Computed values

| Formula | Symmetry | Method | Result |
|---|---|---|---|
| Nb4SnB2S | P-6m2 | DFT-r2SCAN | conventional cell volume (8 atoms) 122.7 Å³; volume per atom 15.34 Å³ |
| bismuth disulfide | C2/m | r²SCAN+D3(BJ) | cell volume (24 atoms) 575.5 Å³ |